Simulation summary

According to r²SCAN, Pb3Nb4O13 (R3m, No. 160) has a cell volume V (hexagonal axes, 60 atoms) of 898.2 Å³.
At the r2SCAN+rVV10 level, SC16 GaAs shows a unit cell volume (16 atoms) of 333.1 Å³.
At the rev-vdW-DF2 level, MgGa5 (R32) shows a conventional cell volume (hexagonal axes, 18 atoms) of 338.2 Å³.
At the HSE12s level, CaPdSi (P2_1/c, No. 14) shows a unit-cell volume (Z = 4) of 235.3 Å³.
According to r²SCAN, fcc Mg has a cell volume (4 atoms) of 90.92 Å³.
At the GGA-PBEsol level, corundum-type Ga2O3 shows a conventional cell volume (hexagonal axes) of 292.1 Å³ and a number of formula units Z of 6.
According to optB86b-vdW, 3R-WSe2 (R3m, No. 160) has a volume of the conventional unit cell (hexagonal axes) of 185.9 Å³, a number of formula units Z of 3 and a volume per atom of 20.66 Å³.
At the rigid-ion Morse (force field) level, rock salt NiO (remark: not the ground state) shows a unit cell volume of 73.54 Å³ and a number of formula units Z of 4.
At the GGA-PBEsol level, Pt2PdAl (P4/mbm, No. 127) shows a cell volume of 116.6 Å³, a number of atoms in the cell of 8 and a volume per atom of 14.57 Å³.
According to MACE-MPA-0 (machine-learned potential), MgCd2Sc6Al3 (C2/m, No. 12) has a cell volume V of 502.5 Å³ and a number of atoms in the cell of 24.
At the GGA-PBEsol level, CaBeSbH (P3m1, No. 156) shows a volume of the conventional unit cell of 66.86 Å³ and a number of formula units Z of 1.
At the r2SCAN+rVV10 level, Cs3HoY2Se6 (C2/m, No. 12) shows a volume of the unit cell of 763.2 Å³, a number of atoms in the cell of 24 and a volume per atom of 31.80 Å³.
According to PET-OMat-S (machine-learned potential), Nb4Ru4C3N (I4mm) has a unit-cell volume of 298.3 Å³ and a number of formula units Z of 2.
At the r²SCAN level, Mg3HgSe4 (Cmmm, No. 65) shows a unit cell volume (16 atoms) of 344.0 Å³.
According to r2SCAN+rVV10, Rb4ThSe8 (I-4, No. 82) has a cell volume (26 atoms) of 1010 Å³ and a volume per atom of 38.84 Å³.
At the rev-vdW-DF2 level, Bi2Te3-type In2Te3 (R-3m) shows a volume of the conventional unit cell (hexagonal axes, Z = 3) of 462.7 Å³.
According to GGA-PBEsol, TaNi2Si2 (Fmmm, No. 69) has a unit cell volume (20 atoms) of 251.8 Å³.
According to GGA-PBEsol, NaCrSe2 (R-3m, No. 166) has a unit cell volume (hexagonal axes) of 241.9 Å³ and a number of atoms in the cell of 12.
According to r²SCAN, Ti2Ru3PtAl2 (P4/mmm) has a volume of the conventional unit cell (Z = 1) of 112.7 Å³ and a volume per atom of 14.08 Å³.
At the HSEsol level, Ru4Au5 (I4/mmm) shows a volume of the conventional unit cell (Z = 2) of 274.5 Å³.
According to r²SCAN, RbFeO2 (P2_12_12_1, No. 19) has a unit cell volume (Z = 4) of 269.8 Å³.
At the HSEsol level, K2NaSb (P6_3/mmc, No. 194) shows a cell volume V (Z = 2) of 292.2 Å³ and a volume per atom of 36.53 Å³.
According to r²SCAN, MgPd6Si4 (P-6m2, No. 187) has a cell volume (Z = 1) of 164.1 Å³.
At the GGA-PBEsol level, Ni2BC (Cc, No. 9) shows a cell volume V of 254.0 Å³ and a number of formula units Z of 8.
According to r²SCAN, PtSe2 (P-3m1, No. 164) has a volume of the unit cell of 69.78 Å³, a number of formula units Z of 1 and a volume per atom of 23.26 Å³.
At the r²SCAN level, CaPd2AsP3 (Imm2) shows a volume of the unit cell of 277.7 Å³ and a number of atoms in the cell of 14.
At the MACE-MPA-0 (machine-learned potential) level, Co2NiSi6 (P-3m1) shows a unit-cell volume of 117.7 Å³, a number of atoms in the cell of 9 and a volume per atom of 13.08 Å³.
According to MACE-MPA-0 (machine-learned potential), Nb2MnSi6 (C222, No. 21) has a unit cell volume (18 atoms) of 248.5 Å³.
At the PET-OMat-S+D3(BJ) (machine-learned potential) level, BaI2 (Pnma, No. 62) shows a conventional cell volume (Z = 4) of 499.8 Å³ and a volume per atom of 41.65 Å³.
According to SevenNet-0 (machine-learned potential), WIr2In (P4/mmm, No. 123) has a unit cell volume of 67.53 Å³, a number of atoms in the cell of 4 and a volume per atom of 16.88 Å³.
According to PET-OMat-S (machine-learned potential), Ag2CoSn (F-43m, No. 216) has a unit-cell volume of 272.6 Å³ and a number of atoms in the cell of 16.
At the MACE-MPA-0 (machine-learned potential) level, LaBiFe2O6 (P4/mmm, No. 123) shows a conventional cell volume of 123.0 Å³, a number of atoms in the cell of 10 and a volume per atom of 12.30 Å³.